Computed values

Formula & Space group & Theory & Result \\
\hline
Cd1 Cu2 S2 Se2 Sn1 & Amm2 & HSE06 hybrid DFT & conventional cell volume (32 atoms) 739.2 Å³; volume per atom 23.10 Å³ \\
S1 Se1 Ti1 & P3m1 & PBE+D3(BJ) & conventional cell volume 57.95 Å³; number of formula units Z 1 \\
Pt3 Sn7 & Im-3m & r2SCAN meta-GGA & conventional cell volume 911.1 Å³; number of formula units Z 4 \\
Sc3RuC4 & Immm & GGA-PBEsol & conventional cell volume (16 atoms) 179.6 Å³ \\
α-SrSiO3 & C2/c & HSE06 hybrid DFT & conventional cell volume 898.2 Å³; number of atoms in the cell 60 \\
Fe2 Pb1 Rh4 Sn1 & Cmmm & HSE06 hybrid DFT & conventional cell volume (16 atoms) 243.9 Å³ \\
Hf1 Ni2 P2 Y1 & P63/mmc & r2SCAN meta-GGA & conventional cell volume (12 atoms) 187.0 Å³ \\
Al2 La3 Sn4 & C2/m & r2SCAN meta-GGA & conventional cell volume (Z = 2) 510.8 Å³; volume per atom 28.38 Å³ \\
Cu3 P2 Sc1 & P-3m1 & rev-vdW-DF2 & conventional cell volume 83.61 Å³; number of atoms in the cell 6 \\
Fe3 Mn1 S4 & P-42m & HSE06 hybrid DFT & conventional cell volume (8 atoms) 177.3 Å³; volume per atom 22.17 Å³ \\
Li2 S3 Sn1 & Imm2 & GGA-PBEsol & conventional cell volume 260.0 Å³; number of atoms in the cell 12 \\
Al1 F6 Tl1 & R-3 & PBE0 & conventional cell volume (hexagonal axes, Z = 3) 328.3 Å³ \\
Ge2 In1 La4 & I-42d & r2SCAN meta-GGA & conventional cell volume 863.0 Å³; number of formula units Z 4 \\
MgBe12C5N2 & I-4m2 & r2SCAN+rVV10 & conventional cell volume 287.6 Å³; number of formula units Z 2 \\
Rb2Ag6SnGe & R3m & r2SCAN meta-GGA & conventional cell volume (hexagonal axes, 30 atoms) 806.2 Å³ \\
Al1 As1 In2 Sb2 & P3m1 & GGA-PBEsol & conventional cell volume (Z = 1) 183.7 Å³ \\